Mo4RbO12 (space group C2/m, No. 12) | r2SCAN+rVV10 | total spin moment per formula unit 0.00 μB
Li3Fe2O5 (space group C2/m) | r2SCAN+U | total magnetic moment 0.00 μB per formula unit
ThMg2Se4 (space group Cccm, No. 66) | r2SCAN+rVV10 | magnetic moment per formula unit 0.00 μB
Sn2Ti10N5 (space group I4/mmm, No. 139) | r2SCAN | magnetic moment 0.00 μB/formula unit
BiCdCs (space group P4/nmm, No. 129) | r2SCAN+rVV10 | magnetic moment 0.00 μB per formula unit
Sn4Fe2RuIrSr2 (space group C222, No. 21) | PBEsol (remark: another spin order may be lower) | net moment 3.8 μB/formula unit
Be2Li3F7 (space group R-3, No. 148) | r2SCAN | total spin moment 0.00 μB per formula unit
In15SnSi7O36(PO4) (space group Pm) | r2SCANh | total magnetic moment 0.00 μB/formula unit
SrEuNiWO6 (space group F-43m) | r2SCAN+U | magnetic moment 0.00 μB/formula unit
LuWB4 (space group Cmmm) | r2SCAN | magnetic moment 0.00 μB/formula unit
ZnCoFeCr (space group F-43m, No. 216) | LDA (remark: doubtful: the cells may be in different spin or electronic states, so their differences needn't come from the stated change; another spin order may be lower) | total magnetic moment 2.68 μB/formula unit
K3U4O12 (space group C2/m) | r2SCAN+U (remark: the magnetic order is undecided) | total magnetization per formula unit 1.00 μ_B
Cr8CuLi3Se16 (space group P-4m2, No. 115) | r2SCAN | total spin moment 20.55 μB per formula unit
SnF3 (space group P-1, No. 2) | r2SCAN+rVV10 | total magnetization per formula unit 0.00 μ_B
AlTeI (space group Pnnm, No. 58) | r2SCAN | magnetic moment 0.00 μB/formula unit
BZO (space group Pnma, No. 62) | r2SCAN | magnetic moment per formula unit 0.00 μB